Ba5Ho8Zn4O21 (I4/m)
functional: DFT-r2SCAN
elastic shear modulus: 64.0 GPa
Young's modulus E: 166 GPa
Poisson's ratio: 0.30
ρ_calc: 8.12 g/cm^3
bulk modulus (K): 136 GPa
universal anisotropy: 0.60

Ni₂PrGe₂ (I4/mmm, No. 139)
functional: DFT-r2SCAN
elastic shear modulus: 53.5 GPa
Young's modulus E: 140 GPa
Poisson's ratio: 0.31
ρ_calc: 7.93 g/cm^3
bulk modulus (K): 120 GPa
universal anisotropy: 0.22

VFe₃S₄ (Cc, No. 9)
functional: r²SCAN+rVV10
elastic shear modulus: 46 GPa
Young's modulus E: 117 GPa

beryllium sulfide (P6₃mc, No. 186)
functional: DFT-r2SCAN
elastic shear modulus: 70.0 GPa
Young's modulus E: 169 GPa
Poisson's ratio: 0.21
ρ_calc: 2.36 g/cm^3
bulk modulus (K): 97.4 GPa
universal anisotropy: 0.08
experiment: BeS (F-43m): bulk modulus = 105 GPa; BeS (cubic, F-43m): density = 2.36 g/cm³ (298 K)

Pd2Zn3 (R-3m)
functional: DFT-r2SCAN
elastic shear modulus: 40.3 GPa
Young's modulus E: 110 GPa
Poisson's ratio: 0.37
ρ_calc: 9.67 g/cm^3
bulk modulus (K): 137 GPa
universal anisotropy: 6.4

Ga₅Cu₂Ti₄ (P2/m, No. 10)
functional: DFT-r2SCAN
elastic shear modulus: 68.4 GPa
Young's modulus E: 173 GPa
Poisson's ratio: 0.26
ρ_calc: 6.70 g/cm^3
bulk modulus (K): 121 GPa

CH4O2N2 (P212121)
functional: r²SCAN+D4
elastic shear modulus: 12 GPa
Young's modulus E: 31 GPa

OsTi₂LaK₂O₉ (P3̄m1, No. 164)
functional: r²SCAN+U
elastic shear modulus: 113 GPa
Young's modulus E: 284 GPa

Li₂RbF₃ (I4/mmm, No. 139)
functional: DFT-r2SCAN
elastic shear modulus: 23.4 GPa
Young's modulus E: 61.1 GPa
Poisson's ratio: 0.31
ρ_calc: 3.57 g/cm^3
bulk modulus (K): 51.4 GPa
universal anisotropy: 7.0

FeWB (Pnma, No. 62)
functional: DFT-r2SCAN
elastic shear modulus: 178 GPa
Young's modulus E: 441 GPa

FeMnTi₆ (I4/mmm, No. 139)
functional: DFT-r2SCAN
elastic shear modulus: 57.8 GPa
Young's modulus E: 151 GPa
Poisson's ratio: 0.31
ρ_calc: 5.46 g/cm^3
bulk modulus (K): 129 GPa
universal anisotropy: 0.75

BaSrIn2Sn2 (P63/mmc)
functional: DFT-r2SCAN
elastic shear modulus: 22.3 GPa
Young's modulus E: 55.2 GPa
Poisson's ratio: 0.24
ρ_calc: 5.72 g/cm^3
bulk modulus (K): 32.7 GPa
universal anisotropy: 1.1

ordered Mg₀.₅Zn₀.₅Se (Pmn2₁, No. 31)
functional: r²SCAN+rVV10
elastic shear modulus: 22.0 GPa
Young's modulus E: 58.7 GPa
Poisson's ratio: 0.33
ρ_calc: 4.25 g/cm^3
bulk modulus (K): 58.4 GPa
universal anisotropy: 1.0

V₃CaO₈ (P2₁/m, No. 11)
functional: r²SCAN+U
elastic shear modulus: 46 GPa
Young's modulus E: 110 GPa

Sr2Rh4GeSb3 (P-4m2)
functional: DFT-r2SCAN
elastic shear modulus: 29.6 GPa
Young's modulus E: 80.7 GPa
Poisson's ratio: 0.36
ρ_calc: 8.01 g/cm^3
bulk modulus (K): 95.7 GPa
universal anisotropy: 1.3

SrCaPd2In4 (Amm2)
functional: DFT-r2SCAN
elastic shear modulus: 28.1 GPa
Young's modulus E: 72.9 GPa
Poisson's ratio: 0.30
ρ_calc: 7.02 g/cm^3
bulk modulus (K): 58.4 GPa
universal anisotropy: 0.67

GaTi₃O (Cmcm, No. 63)
functional: DFT-r2SCAN
elastic shear modulus: 80.9 GPa
Young's modulus E: 209 GPa
Poisson's ratio: 0.29
ρ_calc: 5.67 g/cm^3
bulk modulus (K): 166 GPa
universal anisotropy: 1.2

DyMgGa (P-62m)
functional: DFT-r2SCAN
elastic shear modulus: 54 GPa
Young's modulus E: 127 GPa

HgCd(SeCN)4 (I-4)
functional: DFT-r2SCAN
elastic shear modulus: 3.5 GPa
Young's modulus E: 9.2 GPa
Poisson's ratio: 0.31
ρ_calc: 3.79 g/cm^3
bulk modulus (K): 6.1 GPa
universal anisotropy: 2.6

K2SiN2 (Ibam)
functional: DFT-r2SCAN
elastic shear modulus: 21 GPa
Young's modulus E: 55 GPa

InNi₄ (I4/m, No. 87)
functional: DFT-r2SCAN
elastic shear modulus: 60.4 GPa
Young's modulus E: 162 GPa
Poisson's ratio: 0.34
ρ_calc: 9.47 g/cm^3
bulk modulus (K): 170 GPa
universal anisotropy: 1.3

Ti4ON4 (I4/m)
functional: DFT-PBEsol
elastic shear modulus: 172 GPa
Young's modulus E: 421 GPa

AlCo₄Fe₅ (P4/nmm, No. 129)
functional: DFT-r2SCAN
elastic shear modulus: 114 GPa
Young's modulus E: 286 GPa

VThO₄Cl (C2/m, No. 12)
functional: r²SCAN+rVV10
elastic shear modulus: 22 GPa
Young's modulus E: 62 GPa

SrGa2P2 (P2/m)
functional: DFT-r2SCAN
elastic shear modulus: 47.5 GPa
Young's modulus E: 114 GPa
Poisson's ratio: 0.20
ρ_calc: 4.29 g/cm^3
bulk modulus (K): 64.1 GPa
universal anisotropy: 0.55

ordered MgTe₀.₂Se₀.₈ (P3m1, No. 156)
functional: r²SCAN+rVV10
elastic shear modulus: 15.7 GPa
Young's modulus E: 42.4 GPa
Poisson's ratio: 0.35
ρ_calc: 3.42 g/cm^3
bulk modulus (K): 47.5 GPa
universal anisotropy: 0.10

Ni2Sc3B2N3 (I4/mmm)
functional: DFT-r2SCAN
elastic shear modulus: 125 GPa
Young's modulus E: 314 GPa
Poisson's ratio: 0.26
ρ_calc: 5.07 g/cm^3
bulk modulus (K): 214 GPa
universal anisotropy: 0.32